r2SCAN shifted to the HSE06 gap+SOC predicts that Cs2ThAt6 [Fm-3m] has an α_dir(589 nm) of 0.00 per μm and a theoretical maximum power conversion efficiency of a 0.5 μm thick solar cell from direct absorption of 7.5 %.

r2SCAN shifted to the HSE06 gap gives LaRhZn4 [F-43m] an α_dir(589 nm) of 100 per μm and a theoretical maximum power conversion efficiency of a 0.5 μm thick solar cell from direct absorption of 12.5 %.

r2SCAN+rVV10 shifted to the HSE06 gap gives Fr2AuSbCl6 [Fm-3m] an α_dir(589 nm) of 0.00 per μm and a theoretical maximum power conversion efficiency of a 0.5 μm thick solar cell from direct absorption of 5.1 %.

r2SCAN+U shifted to the HSE06 gap predicts that Bi12CoO20 [I23] has an α_dir(589 nm) of 0.00 per μm and a theoretical maximum power conversion efficiency of a 0.5 μm thick solar cell from direct absorption of 15.2 %.